DFT results

1. Sc3RuPd2Ge3 in Amm2: DFT-r2SCAN elastic constant (C11) 187 GPa, elastic constant (C12) 114 GPa, elastic constant (C13) 105 GPa, elastic constant (C22) 211 GPa, elastic constant (C23) 95.1 GPa, elastic constant (C33) 237 GPa